| compound | space group | system | theory | remark | result |
|---|---|---|---|---|---|
| TaNiSe3 | Ama2 | - | r2SCAN+rVV10 | - | absorption of a small sphere in water (400 to 700 nm) 16 μm²/μm³; absorption of a small sphere in water (700 to 1350 nm) 7.4 μm²/μm³ |
| orthorhombic Zn2MgS3 | Cmc21 | - | r2SCAN+rVV10 | - | bulk modulus 73 GPa |
| monoclinic AuAg4Sb | Pm | - | r²SCAN | - | plasma frequency 5.87 eV; rms Fermi velocity 9.74 ×10⁵ m/s; resistivity times mean free path 14.7 ×10⁻¹⁶ Ω m²; lowest plasma frequency 5.28 eV; highest plasma frequency 6.60 eV; resistivity times mean free path along best axis 12.0 ×10⁻¹⁶ Ω m² |
| monoclinic Au5Pd2La5 | C2/m | - | r²SCAN | - | energy of formation -0.88 eV/atom |
| monoclinic In5TlSe8 | C2/m | - | r2SCAN+rVV10 | - | mean Bader charge (Tl) 0.65 e; mean Bader charge (In) 1.20 e; mean Bader charge (Se) -0.83 e |
| orthorhombic PtZn2O4 | Imma | temperature: 300 | Boltzmann equation in the hybrid HSE06 | - | mean lattice thermal conductivity at 300 K by the Boltzmann equation in HSE06 19.72 W/(m K); lattice thermal conductivity in its worst direction at 300 K by the Boltzmann equation in HSE06 14.18 W/(m K); ratio of the best direction's lattice thermal conductivity to the worst's at 300 K by the Boltzmann equation in HSE06 1.97; mean width of the phonons, as a share of their frequency, at 300 K by the Boltzmann equation in HSE06 1.48 %; share of the lattice thermal conductivity that is tunnelling between modes at 300 K by the Boltzmann equation in HSE06 1.70 % |
| tetragonal GaFeMnW | P4222 | - | N12 | - | volume 12.4 Å³/atom |
| triclinic CuAg2SrCl6 | P1 | - | r2SCAN+rVV10 shifted to the HSE06 gap | - | refractive index at long wavelengths 2.01; electronic permittivity 4.04; birefringence at long wavelengths 0.336; birefringence at 589 nm 1.317; onset of direct absorption at 1 per μm 1.85 eV; calculated onset above band gap 0.01 eV |
| Ca4MgAg | P4/mmm | - | r²SCAN | - | plasma frequency 4.51 eV; rms Fermi velocity 5.36 ×10⁵ m/s; resistivity times mean free path 15.0 ×10⁻¹⁶ Ω m²; lowest plasma frequency 4.30 eV; highest plasma frequency 4.62 eV; resistivity times mean free path along best axis 14.1 ×10⁻¹⁶ Ω m² |
| orthorhombic calcium iridate | Cmcm | - | HSEsol | - | density of states within about 0.4 eV of the Fermi level 0.130 states/eV per atom; largest spin moment on one atom 0.539 μB |
| β-AlGaO3/β-Ga0.75Al1.25O3 heterojunction on β-Ga0.75Al1.25O3(010) | - | - | a dielectric-dependent hybrid + spin-orbit coupling | this method failed a lab check: barrier for holes | hole barrier from the first layer into the second 0.071 eV |
| CuInTiSe3 | P21/m | - | HSE06 | - | calculated band gap 0.27 eV |
| monoclinic WBC | P2/m | 1:1 superlattice | r²SCAN | - | density 12.77 g/cm³; mean distance to the nearest neighbour 1.842 Å; lattice constant a 4.253 Å; lattice constant b 2.808 Å; lattice constant c 4.869 Å; β of the conventional cell 112.5 ° |
| orthorhombic AgCu4Sr | Cmmm | - | r²SCAN | - | bulk modulus 87 GPa |
| orthorhombic Al2GaAs3 | C2221 | - | LDA | - | hole mass (harmonic mean over directions) 0.172 m_e |
| tetragonal AuSrGe3 | I4mm | - | SevenNet-0 (machine-learned potential) | - | lowest optical phonon at the zone centre (negative if imaginary) 36.52 cm⁻¹ |